DFT results

Compound  Space group  Theory  Result
Ba2H2AtCl  P4mm, no. 99  optB88-vdW  unit-cell volume (Z = 1) 168.9 Å³
NbTa2N3  P-62m, no. 189  DFT-PBEsol  unit cell volume 67.37 Å³; number of atoms in the cell 6; volume per atom 11.23 Å³
TaN  P63/mmc, no. 194  PET-OMAD-S (machine-learned potential)  cell volume V 85.09 Å³; number of atoms in the cell 8
ReLaRb2N4  I-4, no. 82  MS-B86bl  conventional cell volume 363.0 Å³; number of formula units Z 2; volume per atom 22.69 Å³
MnO  Cccm, no. 66  r2SCAN+U  cell volume V (8 atoms) 97.60 Å³
SnMgCS  R3m, no. 160  PET-MAD-S 1.6 (machine-learned potential)  conventional cell volume (hexagonal axes, 12 atoms) 246.4 Å³; volume per atom 20.53 Å³
Hg4CdSe2Te3  I-4m2, no. 119  Stillinger-Weber (force field)  unit cell volume 629.2 Å³; number of formula units Z 2
GaAl3Ba2Te8  P-42m, no. 111  hybrid DFT (HSE06)  conventional cell volume (14 atoms) 499.5 Å³; volume per atom 35.68 Å³
rock-salt ZnO  -  PBE+D3(BJ)  volume of the conventional unit cell (8 atoms) 79.64 Å³; volume per atom 9.956 Å³
Mo2S3Se  Imm2, no. 44  hybrid DFT (HSE06)  unit cell volume (24 atoms) 450.4 Å³
TaZr2Si6  C222, no. 21  PET-OMat-S (machine-learned potential)  volume of the unit cell 287.9 Å³; number of atoms in the cell 18
Ni2·H2O  Pma2, no. 28  r2SCAN+rVV10  unit cell volume 172.4 Å³; number of atoms in the cell 20